DFT results

Q: What does r2SCAN meta-GGA give for Y3Zn8 (space group Immm)?
A: The magnetic moment is 0.00 μB per formula unit.

Q: What does HSEsol give for Cs2I6Pd (space group I4/mmm)?
A: The total moment μ_tot is 0.00 μB per formula unit.

Task: estimate the HSE06 hybrid DFT result for CoFe5Mn2 (space group I4mm) (remark: another spin order may be lower).
Answer: total spin moment 22.40 μB/formula unit

Q: What does r²SCANh give for Ge15O48Sr16V (space group Fm-3m) (remark: the magnetic order is undecided)?
A: The total magnetic moment is 1.00 μB/formula unit.

Task: estimate the r2SCAN meta-GGA result for GeLiO4Rh (space group Imma).
Answer: total magnetic moment 0.00 μB/formula unit

Q: What does r2SCAN meta-GGA give for As8B48Ni (space group Cm)?
A: The net moment per formula unit is 0.00 μB.

Q: What does DFT (PBE) give for BiKMg (space group P4/nmm)?
A: The magnetic moment is 0.00 μB/formula unit.

Task: estimate the DFT (PBEsol) result for TiRuTaVO8 (space group Imm2).
Answer: magnetic moment per formula unit 0.10 μB

Task: estimate the r²SCAN+rVV10 result for CaHN2Y (space group R3m).
Answer: magnetic moment 0.00 μB/formula unit

Q: What does r2SCAN meta-GGA give for Rh2Y (space group P63/mmc)?
A: The total magnetic moment is 0.00 μB per formula unit.

Q: What does r²SCANh give for Ba4Nb2O12W (space group R-3m)?
A: The magnetic moment per formula unit is 0.00 μB.

Task: estimate the r²SCAN+rVV10 result for As2Se2S (space group R-3m).
Answer: magnetic moment 0.00 μB per formula unit

Task: estimate the HSE06 hybrid DFT result for Si2Te3 (space group C2/c).
Answer: total magnetic moment 0.00 μB/formula unit

Q: What does DFT (PBEsol) give for U2Mo3Si4 (space group P21/c)?
A: The net magnetic moment is 3.00 μB per formula unit.

Task: estimate the r²SCAN+U result for spinel Fe2MnO4 (space group Fd-3m).
Answer: net moment 5.00 μB/formula unit

Task: estimate the r2SCAN meta-GGA result for Cu2NiO4 (space group R3m).
Answer: total spin moment 0.00 μB/formula unit

Q: What does r²SCAN+rVV10 give for Ta4NbC3Sb (space group P-3m1)?
A: The net moment is 0.00 μB/formula unit.

Task: estimate the r2SCAN meta-GGA result for CaCuSb (space group P63/mmc).
Answer: net moment 0.00 μB/formula unit

Q: What does r2SCAN meta-GGA give for Ga3Li2Mg (space group R-3m)?
A: The total magnetic moment per formula unit is 0.00 μB.

Task: estimate the r2SCAN meta-GGA result for Co2GeSn2 (space group P6/mmm).
Answer: magnetic moment 0.00 μB per formula unit

Q: What does r2SCAN meta-GGA give for Ba2BiLuO6 (space group R-3)?
A: The total spin moment is 0.00 μB per formula unit.

Q: What does r2SCAN meta-GGA give for NiS4Ta5 (space group Aem2)?
A: The total spin moment per formula unit is 0.00 μB.

Task: estimate the r²SCAN+rVV10 result for Pt3Rh2Se10 (space group C2/m).
Answer: total magnetic moment 0.00 μB/formula unit

Q: What does r2SCAN meta-GGA give for N2RhTi4 (space group I4/mmm)?
A: The magnetic moment is 0.00 μB/formula unit.